First-principles data

intermetallic Ti2Cr in Cmcm, ε_[010] = +1.2%, uniaxial / PET-MAD-S 1.6 (machine-learned potential) / softest optical mode frequency at q = 0 (negative if unstable): 126.9 cm-1
intermetallic Mn2RuPt9 in P4/mmm / r2SCAN / DOS at the Fermi level: 0.67 per eV per atom
intermetallic LaAu5Zn in I-4m2 / r2SCAN / DOS at the Fermi level: 0.36 per eV per atom
Ni2In-type MnPtGa, neutral manganese vacancy (V_Mn) / r2SCAN / M_tot(with vacancy) − M_tot(pristine): -4.4 μB
TaRuSb in F-43m / r2SCAN / highest phonon frequency ω_max: 293 cm-1 / highest LO phonon frequency at Γ: 293 cm-1 / mean vibrational frequency: 170 cm-1 / Debye characteristic temperature from the first moment of the phonon spectrum: 326 K / width of the largest phonon bandgap: 13 cm-1 / zero-point energy correction: 31.6 meV/atom
intermetallic Nb3WMo in C2/m / r2SCAN / color coordinate L*: 80 / CIELAB a*: 2 / color parameter b*: 0.00 / colour coordinate C* (CIELAB): 2
intermetallic LaMg5Ag4 in P4/mmm / r2SCAN / distance between the nearest magnesium and silver atoms: 2.86 angstrom / distance between nearest lanthanum atoms: 3.32 angstrom
manganese osmium silicide (Mn2OsSi) in Pmmm, (100) in-plane biaxial strain of -1.2% / r2SCAN (remark: doubtful) / calculated band gap: 0.0 eV
calcium lanthanum copper sulfide (CaLa4Cu6S10) in P-1 / HSE06 / calculated band gap: 2.5 eV
intermetallic FeIrAl2 in Fm-3m / r2SCAN / highest spin moment in any atom-centred sphere: 1.21 μB
MoMnB3 in Cmcm / r2SCAN / Mo magnetic moment: -0.09 μB / Mn magnetic moment: 2.20 μB
sodium silver niobium selenide (Na2AgNbSe4) in I-42m / r2SCAN shifted to the HSE06 gap / zero-frequency electronic refractive index: 2.71 / high-frequency relative permittivity: 7.33 / refractive index at 589 nm: 3.44 / Δn(λ → ∞): 0.136 / birefringence Δn at 589 nm: 0.231 / direct absorption onset at α = 1 μm⁻¹: 1.91 eV
P2/c ScNbO4(010)/P6_3/mmc BaNiO3(11-20) heterojunction / r2SCAN+rVV10 with HSE06 band edges / VBO (ScNbO4 − BaNiO3): 0.35 eV / CBO (ScNbO4 − BaNiO3): 2.29 eV
praseodymium palladium iodide (PrPdI) in P-3m1 / r2SCAN+rVV10 / electron band mass: 2.30 m0
intermetallic V2PdAu2 in C2/m / r2SCAN / total magnetic moment per atom: 0.0 Bohr magnetons per atom
intermetallic Cu4Al in Cmmm / r2SCAN+D4+SOC / average volume per atom: 13 Å^3/atom
BeZnGe2As4 in I-4, ε_[110] = +0.5%, uniaxial / HSE06 / softest optical mode frequency at q = 0 (negative if unstable): 90.77 cm-1
intermetallic CoAuIn3 in P3m1, (11-20) slab, 4.5 Å thick / HISS (remark: doubtful: it includes the strain energy of another functional's geometry) / E_surf: 1.0 J m⁻²
silver bismuth scandium sulfide (AgBi2ScS5) in Cmc2_1 / r2SCAN shifted to the HSE06 gap / calculated excess of the optical onset over the energy gap: 0.48 eV / direct absorption onset at α = 10 μm⁻¹: 2.51 eV / absorption coefficient at 589 nm from direct transitions: 0.94 per μm / η_max of an ideal 0.5 μm thick solar cell (direct transitions only): 16.0 %
intermetallic Sr2Sn3 in Immm / r2SCAN / free-carrier plasma energy without interband screening: 5.03 eV / lowest bare plasma energy over all polarisations: 1.50 eV / energy of the lowest-lying plasmon: 11.12 eV / solar absorptivity of the opaque material: 45 % / spectral width of the hyperbolic regime: 1.07 eV
intermetallic La2IrAgZn in P-1 / PBEsol / near-Fermi-level density of states (DOS, window half-width ≈ 0.4 eV): 0.703 states/eV per atom
intermetallic Sc5NiZn4 in P4/mmm, (100) slab, outermost layer 5 Sc, subsurface NiZn4 / r2SCAN / workfunction: 3.3 eV
lutetium platinum silicide (LuPt2Si2) in P4/nmm, (112) slab, outermost layer PtSi, subsurface Lu2Pt2Si2 / r2SCAN / E_surf: 1.2 J m⁻²
magnesium zinc telluride (MgZnTe2) in P3m1 / r2SCAN+rVV10 / energy above the hull (EAH): 27 meV/atom / crystal binding energy relative to isolated atoms: 2.88 eV/atom / mass density: 4.66 g/cm^3 / ΔEf with SOC: -0.745 eV/atom